Simulation summary

Crystal & Space group & System & Theory & Remark & Result \\
\hline
ordered Hf$_{0.5}$Zr$_{0.5}$O$_2$ & Pc & Sr–Ti defect pair (Sr$_{\mathrm{Hf}}$–Ti$_{\mathrm{Hf}}$), compositionally ordered alloy & r²SCAN & the host may rearrange around Sr_Hf–Ti_Hf(0) & metastable (0/−) thermodynamic transition level above the valence band edge 0.74 eV \\
InGaZnO4 & P2/m & N on O's site next to W on In's site, an ordered alloy & HSE & - & metastable (4+/3+) thermodynamic transition level above the valence band edge 2.07 eV; metastable (4+/3+) thermodynamic transition level below the conduction band edge 0.91 eV \\
monoclinic O$_2$Zr & P2$_1$/c & Ca–Ca defect pair (Ca$_{\mathrm{Zr}}$–Ca$_{\mathrm{Zr}}$) & r²SCAN & the host may rearrange around Ca_Zr–Ca_Zr(-2) & metastable (2−/3−) thermodynamic transition level above the valence band edge 1.56 eV \\
beta-Ga$_2$O$_3$ & - & C–Cl defect pair (C$_{\mathrm{O}}$–Cl$_{\mathrm{O}}$) & HSE & C_O–Cl_O(+5) may not be converged; the host may rearrange around C_O–Cl_O(+5) & metastable (5+/4+) thermodynamic transition level above the valence band edge 2.01 eV; metastable (5+/4+) thermodynamic transition level below the conduction band edge 2.18 eV \\